Simulation summary

MgTl2CdF6 (P4/mmm, #123) by DFT (PBEsol) → energy of formation -2.35 eV/atom
a-GaAsTeSe (atomic ratio Ga:As:Te:Se = 9:39:21.8:30.2) by hybrid DFT (HSE06) (remark: a learned potential made the glass) → calculated gap without tail states 1.741 eV
RbNbO(AsO4)Cl (P4/nmm, #129) by DFT (r2SCAN) → mean phonon frequency (Rb) 64 cm-1, mean phonon frequency (Nb) 243 cm-1, mean phonon frequency (As) 332 cm-1, mean phonon frequency (O) 452 cm-1, mean phonon frequency (Cl) 145 cm-1
Cd2SnSiAs4 (I-4, #82) by r2SCAN+rVV10 → vibrational free energy (50 K) 30 meV/atom, vibrational free energy (100 K) 25 meV/atom, vibrational free energy (200 K) 3 meV/atom, vibrational free energy (298 K) -29 meV/atom, vibrational free energy (600 K) -172 meV/atom, vibrational free energy (1000 K) -420 meV/atom
interface between VSn2 and germanium (111) by DFT (r2SCAN) → interface energy 0.60 J/m²
YAl3N4 (Cm, #8), C atom occupying a N lattice site (C(N)), 2a position with (x, y, z) = (0.57, 0, 0.27) by r2SCAN with HSE06 band edges → emission width at 300 K (hole capture at charge -1) 0.49 eV
HgZn2S3 (Fdd2), Zn on Hg's site, in the growth that favours it most by r2SCAN with HSE06 band edges → formation energy with Fermi level in mid gap -0.05 eV
Mn2SiGe (P21) by PBEsol+DMFT → largest lasting moment of a d shell in the paramagnet 1.165 μB, largest instantaneous moment of a d shell 2.231 μB, mass enhancement of the quasiparticles 2.467
pseudobrookite-type MgTi2O5(023), O-terminated, with O and O beneath, from the bulk band edges by hybrid DFT (HSE06) → surface ionization energy 8.21 eV
amorphous Ta71Y29 oxide by r2SCAN+rVV10 (remark: a learned potential made the glass) → electronic dielectric constant 4.15, static dielectric constant 19.0
Ba2CuPoO6 (Fm-3m, #225) by DFT (r2SCAN) → elastic constant (C11) 182 GPa, elastic constant (C12) 103 GPa, elastic constant (C44) 81.8 GPa
Ni2MnTe6 (P-31m, #162), double counting: fixed, bands: r2scan, kelvin: 600 by r2SCAN+DMFT at 600 K with a fixed double counting → magnetic ions' share of the states at the poorer edge of the gap by DMFT, taken as 0 if there is no gap or a wide band sets it 0.00 %
CaSiN2 (I-42d, #122), B atom occupying a Si lattice site (B(Si)) by r2SCAN, against HSE06's band edges → defect's donor level, below the conduction-band bottom 4.02 eV, height of B's acceptor level above the valence-band top 1.62 eV, defect's deepest level, from the nearer band edge 1.62 eV
Ca6MoO8(001) (I4/mmm, #139), O-terminated, with Ca4O2 beneath, from the bulk band edges by hybrid DFT (HSE06) → surface electron affinity 1.15 eV
C12H22CaO14 (C2) by r2SCAN+rVV10 → elastic constant (C46) 0.0 GPa
interface between Pt3In and germanium (110) by DFT (r2SCAN) → interface energy -0.09 J/m²